DFT results

Compound; Theory; Remark; Calculated gap without tail states [eV]
non-crystalline Ge0.19Sb0.22Se0.59; DFT-HSE06; a learned potential made the glass; 1.989
non-crystalline Ge0.28As0.24Te0.48; DFT-HSE06; a learned potential made the glass; 1.351